Rb3CeBr6 (P2_1/c, No. 14) by r²SCAN+U -> cell volume V (20 atoms) 822.8 Å³
La2Fe3Co3Ge2 (P-4m2) by r2SCAN -> cell volume 170.4 Å³, number of atoms in the cell 10, volume per atom 17.04 Å³
Co7PN (F-43m, No. 216) by PBE -> conventional cell volume (Z = 4) 371.2 Å³
Sc4SnTe4 (C2/m) by r2SCAN -> cell volume 511.4 Å³, number of atoms in the cell 18
K2CaBr4 (C2/m, No. 12) by r2SCAN -> conventional cell volume (14 atoms) 472.7 Å³, volume per atom 33.76 Å³
Mg2PI (R3m, No. 160) by PBE+D3 -> unit-cell volume (hexagonal axes, Z = 3) 361.5 Å³
SrLaPd10 (Pmmm) by r2SCAN -> unit cell volume (12 atoms) 222.0 Å³
HfTi5C2N2 (C2) by GFN1-xTB (tight binding) -> unit cell volume 234.4 Å³, number of formula units Z 2, volume per atom 11.72 Å³